Simulation summary

Li2ZnSiO4 in C2221 was studied in hybrid DFT (HSE06), where its calculated smallest direct gap equals 5.88 eV.
Within hybrid DFT (HSE06), NaInTe in Cmcm, no. 63 is found to have a calculated smallest direct gap of 0.46 eV and a calculated SOC-corrected band gap of 0.32 eV.